Simulation summary

formula  space group  system  method  result
CrTaF$_{6}$  Fm$\bar{3}$m  -  r2SCAN+U  cell volume per atom 18.8 Å³/atom
La$_{2}$RhGa$_{3}$  Cm  -  r2SCAN  lightness (L*) 78; a* (CIELAB colour) 1; CIELAB b* 1; CIELAB chroma C* 2
cubic C(111)/hexagonal InGaO$_{3}$(0001)  -  -  r2SCAN+rVV10 with HSE06 band edges  barrier height for holes going from the film to the substrate 0.36 eV; barrier height for electrons going from the substrate to the film 2.37 eV
Mg$_{2}$Mo$_{3}$O$_{8}$  P6$_{3}$mc  -  r2SCAN+U  average Mo Bader charge 2.16 e; average O Bader charge -1.25 e
C$_{12}$H$_{8}$Cl$_{2}$CoN$_{4}$S$_{2}$  P$\bar{1}$  -  r2SCAN+rVV10  Co 3d orbital occupancy per atom 7.4; occupied Co 3d band center relative to the valence band maximum -1.95 eV; C 2p orbital occupancy per atom 2.4; occupied C 2p band center relative to the valence band maximum -6.01 eV; N 2p orbital occupancy per atom 3.5; occupied N 2p band center relative to the valence band maximum -5.27 eV
C$_{16}$H$_{15}$F$_{3}$N$_{2}$S  P$\bar{1}$  -  r2SCAN+rVV10  n-type DOS effective mass 8.6 mₑ; effective density of states in the conduction band at 300 K 6.4e+20 cm⁻³; energy distance from the lowest conduction band to the next 0.02 eV; hole effective mass 7.7 mₑ; density-of-states mass m$_{d}$* for holes 6.5 mₑ; effective DOS N$_{v}$ (T = 300 K) 4.2e+20 cm⁻³
K2CeAg2Se4 (potassium cerium silver selenide)  C2/m  -  r2SCAN+SOC  valence-band spin splitting 0.00 meV; valence-band spin-splitting strength α$_{v}$ 0.00 eV Å; conduction-band spin splitting 0.00 meV; spin-splitting coefficient α$_{CB}$ 0.00 eV Å
ordered Cd$_{0.75}$Hg$_{0.25}$S$_{0.75}$Se$_{0.25}$  Cm  (010)-oriented surface, t$_{film}$ = 6.3 Å  HSE06  conduction band minimum below the vacuum level 3.86 eV